Simulation summary

ordered ZrSe₀.₅S₁.₅ (C2/m, no. 12), S-site N (N_S), most favourable growth environment for this defect, position 4i, (x, y, z) = (0.37, 0, 0.05) by r²SCAN+rVV10 with HSE06 band edges => defect formation energy at mid-gap 1.09 eV
MgLi₃GeP₃ (Cm, no. 8), bands: hse06, direction: fastest, kelvin: 300, field: 100, length: 50, deformation: 1.4 by ensemble Monte Carlo (on r²SCAN's valleys corrected by HSE06, with an input set by hand) (remark: with an input chosen by hand, with couplings borrowed from higher states, still rising where the simulation ends) => peak electron drift velocity 1.70 10⁷ cm/s
ordered BaTe₀.₅S₀.₅ (R-3m, no. 166) by r²SCAN+rVV10 => mean Ba Bader volume 28.8 Å³, mean Te Bader volume 52.9 Å³, mean S Bader volume 39.6 Å³
GaZnPdCa (R3m, no. 160) by r2SCAN => mean net atomic charge of Ca from Bader analysis 1.42 e, mean net atomic charge of Pd from Bader analysis -1.13 e, mean net atomic charge of Zn from Bader analysis -0.20 e, mean net atomic charge of Ga from Bader analysis -0.08 e
amorphous Ga₁₅.₆Sn₁₄.₁Zn₉.₄O₆₀.₉ by r²SCAN+rVV10 (remark: a learned potential made the glass) => isochoric specific heat capacity from harmonic phonons at 500 K 0.512 kJ/(kg K), isochoric specific heat capacity from harmonic phonons at 600 K 0.529 kJ/(kg K)
Au₄Mn (I4/m, no. 87) by PET-OMat-S (machine-learned potential) (remark: without LO-TO splitting) => highest phonon wavenumber at q = 0 (without LO–TO splitting) 151 cm-1
Na2CrOCl5 (Cm) by vdW-DF-cx (remark: doubtful) => hole effective mass (harmonic mean over directions) 5.911 m₀
K₂SiC₂₃NPF₁₂ (P1, no. 1) by r²SCAN+rVV10 => heat of formation -1.2 eV per atom
AlCu₂S₃ (Cm, no. 8) by HSE06 => volume per atom 18 Å^3/atom
HgBa₅ (C2/m, no. 12) by r2SCAN => Ba 5d contribution to N(E_F) in states per eV per Ba atom 0.88, Hg 5d contribution to N(E_F) in states per eV per Hg atom 0.016
SnInRh₄Ba₂ (P-3m1, no. 164) by r2SCAN => L* value 73, colour parameter a* 3, colour coordinate b* 0.00, CIELAB chroma 3
V₂LiI₆ (C2, no. 5) by r²SCAN+U+rVV10 => magnetization M 0.6 μB/atom
(101)-oriented CdBeSi₂As₄ surface (I-4, no. 82), As-terminated, with Be beneath, from the bulk band edges by HSE06 => VBM depth below vacuum 5.2 eV
CsLi₂O₃H₃ (P2₁/m, no. 11) by HSE06 => magnetization M 0.0 μB/atom
Cs2NaYAt6 (Fm-3m) by r²SCAN+rVV10 => convex hull distance ΔE_hull 24 meV/atom, ρ 5.66 g/cm³, E_form (SOC) -1.300 eV per atom
Pt₂V₃Ta₃ (Pmm2, no. 25) by r2SCAN => n(Ta 5d) per atom summed over filled states 4.1, centroid of the occupied Ta 5d PDOS (E_F = 0) -2.65 eV, n(V 3d) per atom summed over filled states 3.9, centroid of the occupied V 3d PDOS (E_F = 0) -1.62 eV, n(Pt 5d) per atom summed over filled states 8.7, centroid of the occupied Pt 5d PDOS (E_F = 0) -4.62 eV
In₂AgSrGe (I4mm, no. 107) by r2SCAN => ρ 6.652 g/cm³, average nearest-neighbour interatomic distance 2.836 Å, unit-cell parameter a 4.542 Å, unit cell dimension c 12.05 Å, mean Ag-site bond distance (CN = 5) 2.766 Å
MgSeO₃·2H₂O (P2₁/c, no. 14), n-type carriers by r²SCAN + SOC => S (900 K, doping 1e+18 cm⁻³) -739 μV/K, S (900 K, doping 1e+19 cm⁻³) -541 μV/K, S (900 K, doping 1e+20 cm⁻³) -343 μV/K, S (900 K, doping 1e+21 cm⁻³) -151 μV/K
CrAs₄ (C2/c, no. 15) by r2SCAN => n(Cr 3d) per atom summed over filled states 5.0, centroid of the occupied Cr 3d PDOS (E_F = 0) -2.62 eV, n(As 4s) per atom summed over filled states 1.7, centroid of the occupied As 4s PDOS (E_F = 0) -11.74 eV, n(As 4p) per atom summed over filled states 3.4, centroid of the occupied As 4p PDOS (E_F = 0) -4.22 eV
Sn₂Rh₃La (P6/mmm, no. 191) by r2SCAN => zz component of the La electric-field-gradient tensor in its principal axis system 7.59 ×10²¹ V/m², EFG asymmetry (La) 0.00, magnitude of e²qQ/h at the La site 37.8 MHz, highest ν_NQR(La) 8.10 MHz, zz component of the Rh electric-field-gradient tensor in its principal axis system 2.80 ×10²¹ V/m², EFG asymmetry (Rh) 0.07
HfSc₂As₃ (I4/mmm, no. 139) by r2SCAN => DOS(E_F) (with SOC) 0.26 per eV per atom
TiCs₂I₄F₂ (C2/m, no. 12) by r²SCAN+rVV10 => electron effective mass m_n* (density of states) 5.9 m₀, effective density of states in the conduction band at 300 K 3.6e+20 cm^-3, energy separation between the two lowest conduction bands 0.72 eV, m_h 1.7 m₀, valence-band density-of-states effective mass 1.8 m₀, 300 K effective density of valence-band states N_V 6.2e+19 cm^-3
Cu₂LiRb₃F₉ (P-3m1, no. 164) by r2SCAN => electron effective mass m_n* (density of states) 11 m₀, effective density of states in the conduction band at 300 K 9e+20 cm^-3, energy separation to the next conduction band of the same spin 0.00 eV, m_h 15 m₀, valence-band density-of-states effective mass 9.0 m₀, 300 K effective density of valence-band states N_V 6.7e+20 cm^-3
bcc W(100) covered by monoclinic HfZrO₄(001) by r²SCAN+rVV10 (remark: this method missed its lab check) => clamped-ion relative permittivity of the film in the thickness direction 4.78
CeLiRbO₃ (Cmcm, no. 63) by r2SCAN => magnetization M 0.0 μB/atom
MoW₂Ti₂ScC₆ (R3m, no. 160) by r2SCAN => intrinsic resistivity at 300 K 120 μΩ-cm
trigonal La₂O₃(0001) covered by cubic ZrMo₂(111) by r²SCAN+rVV10 => closest atomic contact across the interface 2.05 Å, potential step due to the interface dipole 2.40 eV
SnZnTl₂Te₄ (I-42m, no. 121) by r²SCAN+rVV10 => G 16.1 GPa, Young's modulus (Y) 40.5 GPa, Poisson ratio (ν) 0.26, ρ 7.26 g/cm³, bulk modulus B 27.7 GPa, universal anisotropy index A^U 0.22
Ba2ThCu2Se5 (C2/m), (010) surface, 4.2 Å film by HSEsol => calculated minimum vertical band gap 2.715 eV
AlFe₃O₆ (Pna2₁, no. 33) by r²SCAN+U => volume per atom 10 Å^3/atom
Y₂La₃Se₆ (R-3m, no. 166) by r²SCAN+rVV10 => L* value 49, colour parameter a* -5, colour coordinate b* -3, CIELAB chroma 6
SnGe2Si2 (C2/m), (001) surface, 11.0 Å film, hydrogen-capped by HSE06 => calculated bandgap energy 1.4 eV